| Compound | Space group | Theory | Result |
|---|---|---|---|
| cubic Ni$_4$H$_3$ | Pm$\bar{3}$m | DFT-PBE | net moment 0.30 μB/formula unit |
| tetragonal LaRuSi | P4/nmm | optB86b-vdW | M$_{tot}$ per f.u. 0.00 Bohr magnetons |
| orthorhombic Cu$_2$CoPtAl$_4$ | Cmmm | DFT (LDA) | magnetic moment 0.21 μB/formula unit |
| Ca2Rh3Li | R-3m | DFT-HSE06 | total spin moment per formula unit 1.52 μB |
| rhombohedral NiFe$_2$TiO$_6$ | R3 | DFT-PBE | net moment per formula unit 0.00 μB |
| β-V$_2$O$_5$ | - | r2SCAN+U | net magnetic moment 0.00 μB per formula unit |
| tetragonal KCu$_2$NbS$_4$ | P$\bar{4}$2m | HSEsol | magnetic moment 0.00 μB per formula unit |
| Li2InO2F | Pmmn | DFT-r2SCAN | M$_{tot}$ per f.u. 0.00 Bohr magnetons |